Calculated properties

[r²SCAN+rVV10] KLiThSe3 (space group Cmcm): specific heat at constant volume at 298 K = 0.273 J/(g K)
[r²SCAN] octalithium stannate (space group R-3): specific heat at constant volume at 298 K = 0.991 J/(g K)
[r²SCAN+rVV10] Cd4Te3S (space group Pmn2_1): specific heat at constant volume at 298 K = 0.223 J/(g K)
[r²SCAN+rVV10] SrAg2SnSe2S2 (space group C2): specific heat at constant volume at 298 K = 0.295 J/(g K)
[r²SCAN] IrPS (space group P213): specific heat at constant volume at 298 K = 0.240 J/(g K)
[r²SCAN+U] CaCoF6 (space group R-3): specific heat at constant volume at 298 K = 0.754 J/(g K)
[r²SCAN] Ba2Bi2Si4O13 (space group C2/c): specific heat at constant volume at 298 K = 0.365 J/(g K)
[r²SCAN] barium bromate (space group Fdd2): specific heat at constant volume at 298 K = 0.445 J/(g K)
[r²SCAN] monoclinic silicon pyrophosphate (space group P2_1/c): specific heat at constant volume at 298 K = 0.705 J/(g K)
[r²SCAN+rVV10] In3AsSe3 (space group Pmn2_1): specific heat at constant volume at 298 K = 0.254 J/(g K)
[r²SCAN] SrAg2GeS4 (space group I222): specific heat at constant volume at 298 K = 0.366 J/(g K)
[r²SCAN] Sr2SiO3Cl2 (space group I4/m): specific heat at constant volume at 298 K = 0.494 J/(g K)
[r²SCAN] HgGa4As4S (space group R3m): specific heat at constant volume at 298 K = 0.286 J/(g K)
[r²SCAN+U] manganese carbonate (space group P2/c): specific heat at constant volume at 298 K = 0.688 J/(g K)
[r²SCAN] La6O8Se (space group R-3): specific heat at constant volume at 298 K = 0.316 J/(g K)
[r²SCAN] olivine-type NaTmGeO4: specific heat at constant volume at 298 K = 0.410 J/(g K)
[r²SCAN+U] MgFe(CO3)2 (space group P-1): specific heat at constant volume at 298 K = 0.758 J/(g K)
[r²SCAN] Ag2ZnGeSe4 (space group I-4): specific heat at constant volume at 298 K = 0.285 J/(g K)
[r²SCAN] baddeleyite titanium dioxide: specific heat at constant volume at 298 K = 0.668 J/(g K)
[r²SCAN] juangodoyite Na2Cu(CO3)2: specific heat at constant volume at 298 K = 0.787 J/(g K)
[r²SCAN] RuAsTe (space group P21/c): specific heat at constant volume at 298 K = 0.229 J/(g K)
[r²SCAN+rVV10] CdZnSe2 (space group Pmn2_1): specific heat at constant volume at 298 K = 0.284 J/(g K)
[r²SCAN+U] Ca2BiCrO6 (space group Cmc21): specific heat at constant volume at 298 K = 0.451 J/(g K)
[r²SCAN] AgMg2GaS4 (space group I-42m): specific heat at constant volume at 298 K = 0.502 J/(g K)